Computed values

Q: What does GGA-PBEsol give for Nb4MnC2S4 (P2/m)?
A: The unit cell volume is 152.5 Å³ and the number of formula units Z is 1.

Task: estimate the r2SCAN+D3(BJ) result for GeTiTe3 (R-3, No. 148) (remark: doubtful).
Answer: volume of the unit cell (hexagonal axes) 848.7 Å³, number of formula units Z 6 and volume per atom 28.29 Å³

Task: estimate the r²SCAN result for Rh2RuTeS (P4mm, No. 99).
Answer: volume of the unit cell 85.00 Å³, number of formula units Z 1 and volume per atom 17.00 Å³

Task: estimate the MACE-MPA-0+D3(BJ) (machine-learned potential) result for BaPbTi2O6 (Pmm2, No. 25) (remark: doubtful: it relaxed to a cell whose proportions differ from the given one's by over 8%).
Answer: unit cell volume 129.5 Å³ and number of atoms in the cell 10

Q: What does SevenNet-l3i5 (machine-learned potential) give for RuPd (P4/mmm)?
A: The cell volume (2 atoms) is 29.28 Å³ and the volume per atom is 14.64 Å³.

Task: estimate the r2SCAN+rVV10 result for HfNi2Si2 (I4/mmm, No. 139).
Answer: unit cell volume 132.4 Å³ and number of atoms in the cell 10

Task: estimate the GGA-PBE result for KPtTe2 (C2/m).
Answer: volume of the unit cell 508.5 Å³ and number of formula units Z 4

Q: What does GGA-PBEsol give for Sc3BiO4Se2 (Amm2)?
A: The conventional cell volume is 309.9 Å³ and the number of formula units Z is 2.

Q: What does r²SCAN give for SrErS2 (R-3m, No. 166)?
A: The cell volume (hexagonal axes, 12 atoms) is 278.4 Å³ and the volume per atom is 23.20 Å³.

Q: What does GFN1-xTB (tight binding) give for WMo3S7Se (P3m1, No. 156) (remark: doubtful: it relaxed to a cell whose proportions differ from the given one's by over 8%)?
A: The cell volume V is 213.1 Å³, the number of formula units Z is 1 and the volume per atom is 17.76 Å³.

Q: What does GGA-PBE give for YAl2N3 (P3m1, No. 156)?
A: The conventional cell volume is 78.21 Å³ and the number of atoms in the cell is 6.

Q: What does GGA-PBEsol give for LiAlS2 (I-42d)?
A: The unit-cell volume (16 atoms) is 313.0 Å³.

Q: What does HSE give for ScGe (Cmcm)?
A: The cell volume is 152.2 Å³ and the number of atoms in the cell is 8.

Q: What does GGA-PBEsol give for RhPt2Pd8 (C2/m, No. 12)?
A: The cell volume V (Z = 2) is 319.4 Å³.

Q: What does r²SCAN give for Ga2SbPAs2 (P3m1, No. 156)?
A: The volume of the conventional unit cell (12 atoms) is 301.8 Å³.

Q: What does r²SCAN give for NiGa2S4 (I-4, No. 82)?
A: The cell volume (14 atoms) is 285.6 Å³.

Q: What does r²SCAN give for Sc3O2N (P-3m1, No. 164)?
A: The unit cell volume (Z = 1) is 66.72 Å³ and the volume per atom is 11.12 Å³.

Q: What does r2SCAN+rVV10 give for Li2MgH4 (Imma, No. 74)?
A: The unit cell volume (Z = 4) is 271.6 Å³ and the volume per atom is 9.700 Å³.

Task: estimate the rev-vdW-DF2 result for LiNbO3-type ZnTiO3 (R3c).
Answer: volume of the conventional unit cell (hexagonal axes, 30 atoms) 312.5 Å³

Q: What does GGA-PBEsol give for Cd2Zn2Se3Te (R3m, No. 160)?
A: The unit cell volume (hexagonal axes) is 638.6 Å³ and the number of formula units Z is 3.

Q: What does rVV10 give for C24H15F6O8PS8 (P-1)?
A: The volume of the conventional unit cell is 693.6 Å³ and the number of formula units Z is 1.

Q: What does WC give for Ti2WCu (P4/mmm, No. 123)?
A: The volume of the conventional unit cell (Z = 1) is 59.62 Å³.

Task: estimate the r²SCAN result for ZrNi4As2 (P42/mnm, No. 136).
Answer: unit cell volume 184.1 Å³, number of atoms in the cell 14 and volume per atom 13.15 Å³

Q: What does vdW-DF-C09 give for Ba2IrNiO6 (Fm-3m)?
A: The unit cell volume is 511.4 Å³ and the number of formula units Z is 4.